Simulation summary

Calculations on Cu$_{6}$InGe (Pmm2) with r²SCAN+rVV10 yield a net magnetisation of 0.00 μB per formula unit. Calculations on Cu$_{2}$HgSiTe$_{3}$Se (Cm) with r²SCAN yield a net magnetisation of 0.00 μB per formula unit. Calculations on WPt$_{2}$Co (Cmmm) with optB88-vdW (remark: another spin order may be lower) yield a net magnetisation of 2.19 μB per formula unit. Calculations on Ca2CoSi2O7 (P-421m) with r²SCAN+U yield a net magnetisation of 0.00 μB per formula unit. Calculations on La$_{3}$NiBSe$_{7}$ (P6$_{3}$) with r²SCAN yield a net magnetisation of 0.00 μB per formula unit. Calculations on YNi$_{2}$Ge$_{2}$ (I4/mmm) with r²SCAN+rVV10 yield a net magnetisation of 0.00 μB per formula unit. Calculations on MnO$_{2}$ (Pnnm) with PBEsol yield a net magnetisation of 0.00 μB per formula unit. With r²SCAN, we obtain for Ti2GaC MAX phase (P63/mmc) a net magnetisation of 0.00 μB per formula unit. With r²SCAN, we obtain for CoIr$_{8}$ (I4/mmm) a net magnetisation of 0.00 μB per formula unit. With rev-vdW-DF2, we obtain for Li$_{5}$NCl$_{2}$ (R-3m) a net magnetisation of 0.00 μB per formula unit. Calculations on Sc$_{3}$Al$_{5}$O$_{12}$ (Ia-3d) with PBE0 yield a net magnetisation of 0.00 μB per formula unit. Calculations on Sc$_{3}$MgH$_{6}$ (P-3m1) with r²SCAN yield a net magnetisation of 0.00 μB per formula unit. Calculations on MnCdTe$_{2}$ (P-4m2) with PBEsol+U (remark: other calculations of this phase find no net moment) yield a net magnetisation of 5.0 μB per formula unit. Calculations on CuTe (P-3m1) with r²SCAN+rVV10 yield a net magnetisation of 0.00 μB per formula unit. Calculations on Ba2SeO5 (I4mm) with r²SCAN yield a net magnetisation of 0.00 μB per formula unit. With r²SCAN, we obtain for KBa$_{2}$Bi$_{3}$O$_{9}$ (P-3m1) a net magnetisation of 0.00 μB per formula unit. With r²SCAN+rVV10, we obtain for CaPb$_{3}$Te$_{4}$ (Cmmm) a net magnetisation of 0.00 μB per formula unit. Calculations on InAlO$_{3}$ (Pnma) with r²SCAN yield a net magnetisation of 0.00 μB per formula unit. Calculations on HfSc$_{2}$Mn$_{3}$Ge$_{3}$ (Amm2) with PBEsol (remark: another spin order may be lower) yield a net magnetisation of 6.17 μB per formula unit. Calculations on Na2Mg2Zr6In2N3 (P-3m1) with r²SCAN yield a net magnetisation of 0.00 μB per formula unit. With r²SCAN, we obtain for La$_{2}$Pd$_{15}$In$_{2}$ (R-3m) a net magnetisation of 0.00 μB per formula unit. Calculations on Rb$_{2}$MnCl$_{4}$ (I4/mmm) with r²SCAN (remark: not the ground state) yield a net magnetisation of 5.00 μB per formula unit. Calculations on EuTeO4 (P2) with r²SCAN yield a net magnetisation of 6.0 μB per formula unit. With HSE06+D3, we obtain for InO(OH) (Pmn21) a net magnetisation of 0.00 μB per formula unit.